Computed values

orthorhombic Nb3In (Cmmm) by PET-OMat-S (machine-learned potential) => cell volume V (Z = 2) 154.1 Å³
orthorhombic VFe2B4 (Immm) by PBEsol => cell volume V 107.8 Å³, number of formula units Z 2
cubic InBi (Fm-3m) by PBE => cell volume V (8 atoms) 255.2 Å³, volume per atom 31.90 Å³
β-V2O5 by r2SCAN+D3(BJ) => cell volume V (14 atoms) 157.0 Å³
HgZn2S3 (P63mc) by PBE+D3 => cell volume V 253.3 Å³, number of atoms in the cell 12
AlB2-type YB2 (P6/mmm) by rSCAN => cell volume V (3 atoms) 36.16 Å³, volume per atom 12.05 Å³
monoclinic Hf3In2B4 (C2/m) by r2SCAN => cell volume V (Z = 2) 252.4 Å³, volume per atom 14.02 Å³
trigonal Rb2SnF6 (P-3m1) by PBEsol => cell volume V 151.7 Å³, number of formula units Z 1
orthorhombic SrTi2O5 (Pmmn) by r2SCAN => cell volume V 219.2 Å³, number of atoms in the cell 16, volume per atom 13.70 Å³
rhombohedral AgBiS2 (R3m) by optPBE-vdW => cell volume V (hexagonal axes, Z = 3) 337.7 Å³
tetragonal Hf2ZrSnS8 (I-42m) by r2SCAN => cell volume V 500.2 Å³, number of atoms in the cell 24
AlInGa4As6 (Cm) by PBE => cell volume V (24 atoms) 602.1 Å³, volume per atom 25.09 Å³
orthorhombic AlAsO4 (Cmmm) by HSE06 => cell volume V (Z = 2) 106.8 Å³, volume per atom 8.900 Å³
In3PAs2 (P63mc) by GFN1-xTB (tight binding) => cell volume V (Z = 2) 330.3 Å³
rhombohedral V2Mn3CoSn2 (R3m) by r2SCAN+rVV10 => cell volume V (hexagonal axes, Z = 3) 312.6 Å³
RbMnF4 (P21/c) by r2SCAN+U => cell volume V 368.2 Å³, number of atoms in the cell 24, volume per atom 15.34 Å³
KLaZr2S6 (C2/m) by r2SCAN => cell volume V 608.0 Å³, number of formula units Z 2, volume per atom 30.40 Å³
SrZn3Ag2 (P6/mmm) by OFR2 => cell volume V (Z = 1) 114.9 Å³, volume per atom 19.16 Å³
tetragonal Ga4NAs2Bi (I-42m) by r2SCAN => cell volume V 334.5 Å³, number of formula units Z 2, volume per atom 20.91 Å³
trigonal MgCuInSn (P3m1) by LDA => cell volume V (Z = 1) 84.15 Å³, volume per atom 21.04 Å³
rhombohedral Cu2Cr3SbS8 (R-3m) by r2SCAN => cell volume V (hexagonal axes, 42 atoms) 755.9 Å³, volume per atom 18.00 Å³
rhombohedral AgTaF6 (R-3) by r2SCAN => cell volume V (hexagonal axes, Z = 3) 323.3 Å³
orthorhombic Ca2Al7Ga (C222) by PBEsol => cell volume V (20 atoms) 412.5 Å³
monoclinic Co3OF5 (P21) by r2SCAN+U => cell volume V 203.0 Å³, number of atoms in the cell 18